DFT results

Compound  Space group  Theory  Result
silver aluminum sulfide  Pna21, No. 33  GGA-PBEsol  static dielectric constant ε0 8.3
La3YMn4Si4  P4mm, No. 99  r²SCAN  net magnetization 0.00 μB/atom
Ba2AlAsO6  Fm-3m, No. 225  GGA-PBEsol  lowest q = 0 optical phonon frequency ν_opt (minus sign if imaginary) 149.8 cm^-1; linear birefringence (e-ray index minus o-ray index) 0.000
Pt5Cd2AlSi7  C2/c, No. 15  r²SCAN  K0 145 GPa